Formula & Symmetry & Case & Theory & Binding energy of the lowest Q = 0 exciton [eV] & n$_{BSE}$(589 nm) \\
\hline
Ba$_{2}$TiGeO$_{6}$ & Fm-3m, #225 & in the Sr$_{2}$TiGeO$_{6}$ lattice & HSE06+BSE & 0.690 & 2.344 \\